Simulation summary

Formula, Space group, Functional, Result
antifluorite Na2Se, "Fm-3m, No. 225", DFT (LDA), unit cell volume 294.4 Å³; number of formula units Z 4; volume per atom 24.53 Å³
Ni2SSe, P-6m2, PET-OMat-S (machine-learned potential), unit cell volume 57.62 Å³; number of atoms in the cell 4